Simulation summary

KLaGeSe4 [P21] | r²SCAN+rVV10 | mass density: 4.57 g/cc | energy relative to the most stable decomposition products: -25 meV per atom | cohesive energy: 4.24 eV atom⁻¹
Sc3Hf3OsSb2 [P-62m, no. 189] | r²SCAN | mass density: 9.23 g/cc | energy relative to the most stable decomposition products: 86 meV per atom | cohesive energy: 5.58 eV atom⁻¹ | DOS(EF): 1.09 per eV per atom